Computed values

| compound | symmetry | functional | worst-axis resistivity scaling figure of merit ρ0 × λ [×10⁻¹⁶ Ω m²] |
|---|---|---|---|
| Zr-Zn-Ga compound Zr₆ZnGa₅ | #71 | r2SCAN | 17.4 |
| Hf-Co-Ir compound Hf₂Co₂Ir | #127 | r2SCAN | 17.5 |